C15 LaOs2 (space group Fd-3m)
functional: revTPSS
cell volume V (Z = 8): 450.7 Å³
volume per atom: 18.78 Å³

F6LaY (space group P2/m, #10)
functional: PET-MAD-S 1.6 (machine-learned potential)
cell volume V (Z = 1): 129.2 Å³
volume per atom: 16.15 Å³

BiSe2Tl (space group R-3m, #166)
functional: r²SCAN+rVV10
cell volume V (hexagonal axes, Z = 6): 719.8 Å³
volume per atom: 29.99 Å³

CuGa2RhS5 (space group Cmc21)
functional: r²SCAN+rVV10
cell volume V: 2028 Å³
number of atoms in the cell: 108